With DFT-r2SCAN, we obtain for CuMg₂AlSe₄ (copper magnesium aluminum selenide) (No. 121) (for T = 300 K) a lattice thermal conductivity of 5.5 W/(m K), an isotopically pure lattice thermal conductivity of 5.6 W/(m K), a lattice thermal conductivity in 100 nm grains of 2.9 W/(m K), a lattice thermal diffusivity of 3.4 mm²/s, an isochoric heat capacity of 1.59 MJ/(m³ K) and a heat capacity weighted anharmonic linewidth percent of frequency of 1.8.

With r2SCAN+D3(BJ), we obtain for a sheet of NbS2H (two layers, turned 180°, S over Nb) a binding energy of the two layers of 0.399 J/m².

With a fit to the RPA's screening (on r2SCAN's bands), we obtain for Ba₂CsGeO₄F (No. 140) an inverse range of the screening of 1.36 Å⁻¹.

With DFT-r2SCAN, we obtain for Ge2WO5 (C2) a net magnetic moment of 0.0 μB per atom.

Calculations on BiIn5S2Te7 (Cm) (on the lattice of BiSb5S2Te7) with HSE06+D3(BJ) yield a calculated smallest direct gap of 0.842 eV.

Calculations on Ba₂InWO₆ (barium indium tungsten oxide) (No. 139) with r2SCAN+U yield a formation energy of -2.6 eV per atom.

With r2SCAN+rVV10, we obtain for La6AsSe3S2 (C2/m) an absorption of a small sphere in water (400 to 700 nm) of 21 μm²/μm³ and an absorption of a small sphere in water (700 to 1350 nm) of 26 μm²/μm³.

With DFT-HSE06, we obtain for ZnCo₃S₄ (zinc cobalt sulfide) (No. 156) a calculated band gap of 2.4 eV.